DFT results

Task: estimate the r2SCAN+rVV10 result for C4H12BrN [P4/nmm].
Answer: energy of formation -0.24 eV/atom

Task: estimate the r2SCAN+SOC result for Sc4CuAuZnAl [R-3m] ((2+2) SL) (remark: doubtful: it includes the strain energy of another functional's geometry).
Answer: energy of formation -0.51 eV/atom

Task: estimate the PBE0 result for GdMnO3 [Pnma].
Answer: energy of formation -2.81 eV/atom

Task: estimate the r²SCAN result for YAl3S6 [C2/c].
Answer: energy of formation -1.52 eV/atom

Q: What does LAK give for Hf5Pt3 [P-4m2] (remark: doubtful: it includes the strain energy of another functional's geometry)?
A: The energy of formation is -0.73 eV/atom.

Q: What does r²SCAN give for Zr2Ir6B [Fm-3m]?
A: The energy of formation is -0.89 eV/atom.

Task: estimate the vdW-DF-C09 result for Cu3C [P6_322].
Answer: energy of formation 0.62 eV/atom

Q: What does r²SCAN give for Ca2Cu2Sn [Cmmm] (remark: doubtful: it relaxed to a cell whose proportions differ from the given one's by over 8%)?
A: The energy of formation is -0.34 eV/atom.

Q: What does r²SCAN give for Sc6Ge2SbTe3 [C2/m]?
A: The energy of formation is -1.22 eV/atom.

Q: What does r²SCAN give for Nb4AuC2Se [P-6m2]?
A: The energy of formation is -0.62 eV/atom.

Task: estimate the PBEsol result for CaLa2YIn8 [R3m].
Answer: energy of formation -0.46 eV/atom

Task: estimate the r2SCAN, corrected for spin-orbit coupling result for rhombohedral Sb2Te3 [R-3m].
Answer: energy of formation -0.12 eV/atom
As measured, it has a formation enthalpy of -56.5 kJ/mol (rhombohedral, 298 K).

Task: estimate the PET-OMat-S (machine-learned potential) result for Li3AgLu4Se8 [P-3m1].
Answer: energy of formation -1.53 eV/atom

Q: What does r²SCAN give for Ca3Ag3Al8 [Immm]?
A: The energy of formation is -0.29 eV/atom.

Task: estimate the r²SCAN result for Sr4CaS5 [I4/mmm].
Answer: energy of formation -2.45 eV/atom

Q: What does HSE06 give for In4Al4PAs7 [R3m]?
A: The energy of formation is -0.47 eV/atom.